Simulation summary

Formula, Symmetry, Method, Remark, Result
RuW₂Ta₃, "P4/mmm, no. 123", PET-OMat-S (machine-learned potential), -, unit cell volume 100.3 Å³; number of atoms in the cell 6
SmSeF, "P4/nmm, no. 129", SevenNet-l3i5 (machine-learned potential), -, volume of the conventional unit cell 114.6 Å³; number of formula units Z 2
Tl₂LiKO₂, "Cm, no. 8", HSE06, -, unit-cell volume 263.3 Å³; number of formula units Z 2
Ga₆P₂As₃Sb, "Cm, no. 8", PBEsol, -, unit cell volume 543.1 Å³; number of formula units Z 2
AgSbTe₂ (silver antimony telluride), "Cmmm, no. 65", PBEsol, -, cell volume V (Z = 2) 213.6 Å³
InScSr₂O₄F₂, "P2₁/c, no. 14", r²SCAN, -, unit cell volume (20 atoms) 280.2 Å³; volume per atom 14.01 Å³
NaLuS2, R-3m, vdW-DF3-opt2, -, "volume of the unit cell (hexagonal axes, 12 atoms) 255.4 Å³"
NiCuH₃, "Pm3̄m, no. 221", LDA, -, unit cell volume (5 atoms) 31.12 Å³; volume per atom 6.225 Å³
LaCuTe, P-6m2, PET-OMat-S (machine-learned potential), -, unit cell volume 73.77 Å³; number of atoms in the cell 3
HgCd₃Se₄, "Cm, no. 8", rev-vdW-DF2, -, unit cell volume 470.3 Å³; number of formula units Z 2
NbSnF₆, "C2/m, no. 12", r2SCAN+rVV10, -, conventional cell volume 433.9 Å³; number of atoms in the cell 32
ZnCuZr₆, "Pm3̄, no. 200", r²SCAN, -, unit cell volume (8 atoms) 162.8 Å³
RuLaC₂, "Cmcm, no. 63", r²SCAN, -, volume of the conventional unit cell 229.4 Å³; number of formula units Z 4; volume per atom 14.34 Å³
Ge₈S₃Se₅, "C2/m, no. 12", r²SCAN, -, cell volume 677.2 Å³; number of formula units Z 2; volume per atom 21.16 Å³
AgBC₄P₄, "P4̄3m, no. 215", PBEsol, -, volume of the unit cell 267.2 Å³; number of formula units Z 1
ordered RhIn₀.₂Al₀.₈, "P4/mmm, no. 123", r2SCAN+D3(BJ)-ATM, -, unit-cell volume (10 atoms) 137.6 Å³
SrPd2P4, I4/mmm, vdW-DF-C09, -, volume of the conventional unit cell (Z = 2) 271.7 Å³; volume per atom 19.41 Å³
CuInGa4Se8, P-42m, PET-OMAD-S (machine-learned potential), -, unit cell volume 335.1 Å³; number of atoms in the cell 14
GaTi₃N₄, "Pm3̄m, no. 221", PBE, -, unit cell volume (8 atoms) 78.12 Å³
LiIr₂Zr, "P4/mmm, no. 123", LAK, -, unit cell volume (4 atoms) 62.77 Å³
GaBiO₃, "Cm, no. 8", PBEsol, -, unit cell volume (10 atoms) 129.0 Å³
Mn3Al2Ge, Cmmm, PET-OMat-S (machine-learned potential), -, unit cell volume 158.0 Å³; number of formula units Z 2
PtSrGe₃, "Fmm2, no. 42", SevenNet-l3i5 (machine-learned potential), -, cell volume (Z = 4) 426.4 Å³
B2 CuY, -, r²SCAN, -, unit-cell volume (Z = 1) 41.56 Å³
Ge₃Se₄, "C2/m, no. 12", r2SCAN+rVV10, -, cell volume V (28 atoms) 752.1 Å³
B1 strontium sulfide, -, LDA, -, conventional cell volume 205.8 Å³; number of formula units Z 4; volume per atom 25.72 Å³
Mg₃Pd₂Sc₃Si, "P6̄2m, no. 189", TM, -, volume of the conventional unit cell (Z = 1) 169.8 Å³
Fe2P-type Pt2Ge, P-62m, r2SCANh, -, volume of the unit cell (Z = 3) 137.8 Å³
Rh₂FeSc₃, "P4/mmm, no. 123", HSE03, doubtful, volume of the unit cell (6 atoms) 101.4 Å³
Bi₂Mg₂Ca, "P3̄m1, no. 164", HSE06, -, volume of the unit cell (Z = 1) 150.7 Å³
ordered Ba₀.₅Sr₀.₅Mn₂P₂, "P4/mmm, no. 123", r²SCAN, -, volume of the conventional unit cell (10 atoms) 205.2 Å³; volume per atom 20.52 Å³
LiHg2AlSe4, I-4, OFR2, -, cell volume V 407.3 Å³; number of formula units Z 2